First-principles data

formula	symmetry	method	frequency of the lowest Γ-point optical mode (negative values denote imaginary frequencies) [1/cm]	⟨ε_∞⟩	n_∞ (orientational average)
Ba2YTaO6	C2/m	GGA-PBEsol	36.50	4.691	2.166